DFT results

orthorhombic ordered Na₀.₅Li₀.₅Cl (#38) / DFT (PBEsol) / cell volume (8 atoms) 187.9 Å³ / volume per atom 23.48 Å³
tetragonal SrAu₂As₂ (#139) / PET-OMAD-S (machine-learned potential) / cell volume 216.4 Å³ / number of formula units Z 2
MgZnRh2N2 (P4/mmm) / PET-OMAD-S (machine-learned potential) / cell volume 70.00 Å³ / number of formula units Z 1
trigonal InAlPSb (#156) / DFT-LDA / cell volume 105.4 Å³ / number of formula units Z 1